First-principles data

Al6Sb4Te3 (Imm2) was studied in r2SCAN+rVV10, where its unit-cell volume equals 1670 Å³, its number of formula units Z equals 4 and its volume per atom equals 32.11 Å³.
SrAgO<sub>2</sub> (P4/mmm) was studied in r2SCAN+rVV10, where its unit-cell volume (4 atoms) equals 58.36 Å³.
Cs<sub>24</sub>Pr<sub>7</sub>YO<sub>24</sub> (Cm) was studied in r2SCAN0, where its unit-cell volume (Z = 2) equals 3153 Å³.
Within PET-OMAD-S (machine-learned potential), Zr<sub>4</sub>AlAs (P4/mcc) is found to have a unit-cell volume of 237.2 Å³ and a number of formula units Z of 2.
Li<sub>2</sub>MgTi<sub>3</sub>O<sub>8</sub> (P4<sub>3</sub>32) was studied in r2SCAN, where its unit-cell volume equals 588.6 Å³, its number of formula units Z equals 4 and its volume per atom equals 10.51 Å³.
Within GAM, MgAl<sub>2</sub>O<sub>4</sub> (Cmcm) is found to have a unit-cell volume (Z = 4) of 246.7 Å³ and a volume per atom of 8.812 Å³.
Within r2SCAN, MgZnO<sub>2</sub> (I4<sub>1</sub>/amd) is found to have a unit-cell volume of 152.0 Å³ and a number of formula units Z of 4.
Within r2SCAN, Na<sub>3</sub>LiH<sub>4</sub> (Pm-3m) is found to have a unit-cell volume of 100.2 Å³ and a number of atoms in the cell of 8.
Within PET-OMAD-S (machine-learned potential), PdAu<sub>6</sub>In (Fmmm) is found to have a unit-cell volume (Z = 4) of 542.5 Å³.
Within PBE, CoAg (P-6m2) is found to have a unit-cell volume (2 atoms) of 29.23 Å³.
In<sub>2</sub>AlPAs<sub>2</sub> (Cm) was studied in r2SCAN+D3(BJ)+SOC, where its unit-cell volume equals 302.0 Å³, its number of atoms in the cell equals 12 and its volume per atom equals 25.17 Å³.
Within PBE, cubic LuH<sub>2</sub> is found to have a unit-cell volume of 126.0 Å³ and a number of atoms in the cell of 12.
Within r2SCAN, YNi2Si2 (I4/mmm) is found to have a unit-cell volume of 147.9 Å³ and a number of formula units Z of 2.
AuPt2 (P-3m1) was studied in r2SCAN-L, where its unit-cell volume (Z = 1) equals 49.22 Å³.
Within PBEsol, Ga<sub>4</sub>B<sub>2</sub>N<sub>4</sub>AsP (Cm) is found to have a unit-cell volume of 283.6 Å³ and a number of atoms in the cell of 24.
Within PBEsol, HgS (R3m) is found to have a unit-cell volume (hexagonal axes, Z = 18) of 919.2 Å³.
Within GFN1-xTB (tight binding), Nb<sub>7</sub>Pt (P4/mmm) is found to have a unit-cell volume (8 atoms) of 146.6 Å³ and a volume per atom of 18.32 Å³.
Within r2SCAN, TaNb<sub>3</sub>C<sub>2</sub>N<sub>2</sub> (Pm) is found to have a unit-cell volume of 89.35 Å³ and a number of atoms in the cell of 8.
Within PBEsol, AlInGa2P3As (Pm) is found to have a unit-cell volume (8 atoms) of 176.6 Å³.
Within r2SCAN+rVV10, CoPt2IrTe6 (P-31m) is found to have a unit-cell volume (Z = 1) of 235.1 Å³.
Within r2SCAN, MoSi2-type Au2Al (I4/mmm) is found to have a unit-cell volume of 98.28 Å³ and a number of atoms in the cell of 6.
Within r2SCAN+D4, Nd2O2(CN2) (P-3m1) is found to have a unit-cell volume of 109.3 Å³ and a number of formula units Z of 1.
Fe<sub>2</sub>PtNi<sub>3</sub> (P4/mmm) was studied in PBEsol, where its unit-cell volume (Z = 1) equals 69.54 Å³.
Within r2SCAN+U, MoO<sub>3</sub> (Ama2) is found to have a unit-cell volume of 254.2 Å³ and a number of formula units Z of 4.